At the DFT-r2SCAN level, Ti3Fe2Ni [P4/mmm] shows an interband ε2 (3 eV) of 21 and an interband ε2 (5 eV) of 12.
At the DFT-PBEsol level, Ti2ZnGa [P4/mmm] shows a density of states within about 0.4 eV of the Fermi level of 0.855 states/eV per atom.